Calculated properties

tetragonal SrY$_{2}$Ag$_{3}$ (P4/mmm, tetragonal) | r2SCAN | hull distance 29 meV per atom | cohesive energy (E$_{coh}$) 3.39 eV per atom | N(E$_{F}$) 0.73 per eV per atom | unenhanced Sommerfeld coefficient γ 10.38 mJ/(mol K²) | mass per unit volume 6.39 g/cm3
orthorhombic Sc$_{3}$NiZn (Cmcm, orthorhombic) | r2SCAN | hull distance 61 meV per atom | cohesive energy (E$_{coh}$) 3.95 eV per atom | N(E$_{F}$) 0.70 per eV per atom | unenhanced Sommerfeld coefficient γ 8.25 mJ/(mol K²) | mass per unit volume 4.62 g/cm3
tetragonal Sr$_{2}$Zn$_{4}$GaAl$_{3}$ (P-4m2, tetragonal) | r2SCAN | hull distance 52 meV per atom | cohesive energy (E$_{coh}$) 2.61 eV per atom | N(E$_{F}$) 0.37 per eV per atom | unenhanced Sommerfeld coefficient γ 8.7 mJ/(mol K²) | mass per unit volume 4.75 g/cm3
CuMgSbSe3 (P21/m) | r2SCAN | hull distance 105 meV per atom | cohesive energy (E$_{coh}$) 3.18 eV per atom | N(E$_{F}$) 0.19 per eV per atom | unenhanced Sommerfeld coefficient γ 2.64 mJ/(mol K²) | mass per unit volume 5.31 g/cm3 | formation energy with SOC -0.549 eV per atom